First-principles data

monoclinic HfO<sub>2</sub>, Y<sub>Hf</sub>–F<sub>O</sub> pair | PBE0 | binding energy (positive if they attract) (F_O(+1) + Y_Hf(0) → F_O–Y_Hf(+1)) 0.28 eV | binding energy (positive if they attract) (F_O(+1) + Y_Hf(-1) → F_O–Y_Hf(0)) 0.52 eV | binding energy (positive if they attract) (F_O(0) + Y_Hf(-1) → F_O–Y_Hf(-1)) 0.40 eV
HfSiO4 [I41/amd], N on O's site next to Y on Hf's site | DFT-HSE06 (remark: N_O–Y_Hf(+4) may not be converged; the host may rearrange around N_O–Y_Hf(+4); N_O(+5) may not be converged; the host may rearrange around N_O(+5)) | binding energy (positive if they attract) (N_O(+5) + Y_Hf(-1) → N_O–Y_Hf(+4)) 1.72 eV